Calculated properties

| Compound | Symmetry | Theory | Remark | Magnetic moment [μB per formula unit] |
|---|---|---|---|---|
| Co$_{3}$Pt | P$\bar{6}$m2 | WC | - | 5.39 |
| TiCrNi$_{3}$Si | R3m | r2SCAN meta-GGA | - | 0.00 |
| tetragonal Fe2B | I4/mcm | optB88-vdW | - | 3.61 |
| CsOH·4H$_{2}$O | P1 | DFT (PBE) | - | 0.00 |
| Sr$_{2}$CaSbBO$_{3}$ | P6$_{3}$/mmc | r2SCAN meta-GGA | - | 0.00 |
| YFeCo3C | P6/mmm | DFT (PBE) | another spin order may be lower | 3.88 |
| FeCo$_{3}$ | R$\bar{3}$m | DFT (PBEsol) | another spin order may be lower | 7.15 |
| FePt$_{7}$N$_{16}$ | R$\bar{3}$ | r2SCAN meta-GGA | - | 0.00 |
| Na$_{4}$Te$_{3}$ | I$\bar{4}$3d | r2SCAN+rVV10 | - | 2.00 |
| PbSnO3 | Imma | r2SCAN meta-GGA | - | 0.00 |
| Ba$_{2}$TaO$_{5}$ | Pnma | r2SCAN meta-GGA | - | 1.00 |
| Ac$_{2}$IrTl$_{4}$In$_{4}$ | P4/mmm | r2SCAN meta-GGA | - | 0.00 |
| cesium nitrite (CsNO$_{2}$) | P3$_{1}$21 | r2SCAN meta-GGA | - | 0.00 |
| HgAl$_{2}$S$_{4}$ | Fd$\bar{3}$m | r2SCAN meta-GGA | - | 0.00 |
| Te5O4F22 | I41/a | r2SCAN meta-GGA | - | 0.00 |
| LiMnS$_{2}$ | C2/m | DFT (PBEsol) | not the ground state | 0.00 |
| RhSeF | P6$_{3}$mc | r2SCAN meta-GGA | - | 0.00 |
| LaAsS | Pnma | r2SCAN meta-GGA | - | 0.00 |
| Cs$_{3}$Cr$_{2}$F$_{9}$ | P6$_{3}$/mmc | PBE+U | - | 0.00 |
| Ta$_{2}$Co$_{12}$AlGa | I4/mmm | DFT (PBEsol) | doubtful; another spin order may be lower | 10.24 |
| BaCaV$_{2}$O$_{7}$ | Pnma | r2SCAN+U | - | 0.00 |
| Hf$_{6}$SiAs$_{2}$ | P$\bar{6}$2m | r2SCAN meta-GGA | - | 0.00 |
| Mg$_{2}$HgTe$_{3}$ | Fdd2 | r2SCAN meta-GGA | - | 0.00 |
| Mn$_{2}$RuC$_{6}$As$_{6}$ | P$\bar{3}$1m | HSE06 hybrid DFT | not the ground state | 0.00 |